Simulation summary

## m-hafnium(IV) oxide, niobium substitutional on hafnium paired with an aluminum substitutional on hafnium
PBE0 results
binding energy Eb (Al_{Hf}^× + Nb_{Hf}^• -> (Al_{Hf}-Nb_{Hf})^•, positive = bound): 0.20 eV
binding energy Eb (Al_{Hf}′ + Nb_{Hf}^• -> (Al_{Hf}-Nb_{Hf})^×, positive = bound): 0.43 eV
binding energy Eb (Al_{Hf}′ + Nb_{Hf}^× -> (Al_{Hf}-Nb_{Hf})′, positive = bound): 0.07 eV
binding energy Eb (Al_{Hf}′ + Nb_{Hf}′ -> (Al_{Hf}-Nb_{Hf})′′, positive = bound): -0.11 eV